DFT results

SnInCl₃ (space group R3̄); HSE06; computed direct band gap: 3.39 eV; computed band-gap energy (incl. SOC): 3.33 eV; computed SOC-corrected minimum direct gap: 3.36 eV
HgS₂ (space group C2/c); HSE06; computed direct band gap: 2.09 eV